With SCAN, we obtain for ω-zirconium a unit cell volume of 68.91 Å³ and a number of atoms in the cell of 3. With PBE, we obtain for NaMnO2 (space group P-1) a unit cell volume of 45.02 Å³ and a number of atoms in the cell of 4.